Zn₂Sr₂O₂TeS (space group P3m1), n-type carriers; r2SCAN+SOC (remark: The undoped crystal's own electrons and holes change the coefficient by 10 μV/K or more up to 10¹⁸ per cm³ at 900 K, and the second set's often at heavier doping and lower temperature too. Those values hang on the gap, and on giving electrons and holes the same relaxation time. r2SCAN usually makes a gap too narrow. HSE06 gives these bands a gap of 1.30 eV); maximum S²σ/τ at 300 K: 2.7 ×10¹⁰ W/(m K² s); maximum S²σ/τ at 600 K: 7.5 ×10¹⁰ W/(m K² s); maximum S²σ/τ at 900 K: 12 ×10¹⁰ W/(m K² s)
Sr3Pd3Cu2 (space group Cmcm); DFT-r2SCAN; DOS at EF: 0.42 per eV per atom
MgSeO₃·2H₂O (space group P2₁/c); DFT-r2SCAN; average on-site force constant of Mg: 168 N/m; average on-site force constant of H: 258 N/m; average on-site force constant of Se: 583 N/m; average on-site force constant of O: 368 N/m
(0 0 1)-oriented RuZr₃ surface (space group I-42m); DFT-r2SCAN; WF: 3.29 eV
KS₂AtO₈ (space group C2/m); r2SCAN shifted to the HSE06 gap; refractive index nearly perpendicular to (100) at a wavelength of 589 nm: 1.56; b-axis refractive index at 589 nm: 1.85; refractive index (589 nm, 6° from c): 1.90
SrMg2CrH8 (space group P-3m1); DFT-r2SCAN; Js: 0.19 T; spin polarization at EF: -100 %
Zr₂TlAsS₂ (space group R-3m); DFT-r2SCAN; magnetic moment per atom: 0.00 Bohr magnetons per atom
hexagonal NiAs(10-10) on an orthorhombic Bi₂TeO₅(100) substrate; r2SCAN+rVV10 with HSE06 band edges (remark: this method failed a lab check: a barrier's change between two metals on one substrate); Ec − EF at the interface: 0.880 eV; EF − Ev at the interface: 2.21 eV
CH₄LaNaO₇P₂ (space group P2₁/c); r2SCAN+rVV10; ⟨V_Bader⟩(Na): 8.5 Å³; ⟨V_Bader⟩(La): 18.1 Å³; ⟨V_Bader⟩(H): 3.6 Å³; ⟨V_Bader⟩(C): 12.3 Å³; ⟨V_Bader⟩(P): 3.3 Å³; ⟨V_Bader⟩(O): 16.0 Å³
TmPS (space group Pnma); r2SCAN shifted to the HSE06 gap; RI at 589 nm (along a): 4.01; b-axis refractive index at 589 nm: 4.16; refractive index along the c axis at 589 nm: 3.21
Nb₂ZrTe₆ (space group C2/m); r2SCAN+rVV10; Zr 4d projected DOS at the Fermi level (states/eV per Zr atom): 0.33; Nb 4d projected DOS at the Fermi level (states/eV per Nb atom): 0.47; Te 5s projected DOS at the Fermi level (states/eV per Te atom): 0.006; Te 5p projected DOS at the Fermi level (states/eV per Te atom): 0.17
I41/amd Sn(110) on C2/c Y2SiO5(11-1), fit 2; r2SCAN+rVV10 with HSE06 band edges (remark: this method failed a lab check: a barrier's change between two metals on one substrate); Ec − EF at the interface: 2.81 eV; EF − Ev at the interface: 3.75 eV
rhodonite (MnSiO3) (space group P-1); r2SCAN+U; average phonon frequency of the Mn atoms: 182 cm^-1; average phonon frequency of the Si atoms: 590 cm^-1; average phonon frequency of the O atoms: 495 cm^-1
CdSbP (space group C2); DFT-PBEsol; wavenumber of the lowest-lying optical phonon at the Brillouin zone centre (negative if imaginary): 45.53 cm^-1; average κL at 300 K: 2.248 W m⁻¹ K⁻¹; directionally averaged lattice thermal conductivity at 300 K without isotope scattering: 2.260 W m⁻¹ K⁻¹
MnTl₂GeCl₆ (space group R-3); r2SCAN+SOC; MCA constant: 0.0091 MJ/m³; magnetic anisotropy energy (MAE): 0.015 meV per magnetic atom
ScGe (space group Immm); DFT-r2SCAN; Im ε_inter at ħω = 3 eV: 13; Im ε_inter at ħω = 5 eV: 11